Computed values

1. Ba4Nb4O11 in P4/mmm: r2SCAN+DMFT at 600 K, paramagnetic m*/m_DFT from DMFT 1.24, instantaneous on-site magnetic moment m_inst (DMFT) 1.568 μ_B, charge gap of the paramagnetic DMFT solution 0.0 eV